1. Ga2AlNAs2 (I-4m2): PET-MAD-S 1.6 (machine-learned potential) softest optical mode frequency at q = 0 (negative if unstable) 82.35 cm-1
2. TiSiC2 (P-4m2): PET-MAD-S 1.6 (machine-learned potential) softest optical mode frequency at q = 0 (negative if unstable) 294.5 cm-1, lattice thermal conductivity at 300 K, averaged over x, y and z 136.5 W/m-K, in-plane (⊥ c) lattice thermal conductivity at 300 K 151.0 W/m-K, κL along the c axis at 300 K 107.5 W/m-K, orientation-averaged phonon thermal conductivity at 300 K for isotopically pure material 155.7 W/m-K